DFT results

## Sc₂ZrN₃ (scandium zirconium nitride) (space group No. 164)
PET-MAD-S 1.6 (machine-learned potential) results
cell volume V: 69.37 Å³
number of atoms in the cell: 6

## alpha-scandium
PET-OMAD-S (machine-learned potential) results
cell volume V (2 atoms): 47.26 Å³
volume per atom: 23.63 Å³

## Cu₃O₄ (copper oxide) (space group No. 14)
r2SCAN+U results
cell volume V (Z = 2): 142.9 Å³
volume per atom: 10.21 Å³

## Cd₄As₂Br₃ (space group No. 205)
PBE+D3 results
cell volume V: 2023 Å³
number of atoms in the cell: 72